Simulation summary

cubic ZnCuLaCa [F-43m] by DFT-r2SCAN → volume of the unit cell 387.7 Å³, number of atoms in the cell 16
kesterite AZTS by DFT-r2SCAN → volume of the unit cell 367.7 Å³, number of formula units Z 2
cubic Ni4Zr4Ge3Si [P-43m] by r²SCAN+rVV10 → volume of the unit cell (12 atoms) 197.6 Å³
orthorhombic PdNiCo6Fe6 [Amm2] by DFT-PBEsol → volume of the unit cell 314.0 Å³, number of atoms in the cell 28
orthorhombic AlLi5Cs6As2Te2Se2 [Ibam] by r²SCAN+rVV10 → volume of the unit cell (72 atoms) 2190 Å³
Ba2Au3Sn4As [P-4m2] by DFT-HSE06 → volume of the unit cell 266.4 Å³, number of formula units Z 1
NbWSe3Te [P3m1] by PBE+D3(BJ) → volume of the unit cell (Z = 1) 128.9 Å³
Pb2Sn4TeSe5 [C2] by PET-OMAD-S (machine-learned potential) → volume of the unit cell (24 atoms) 667.1 Å³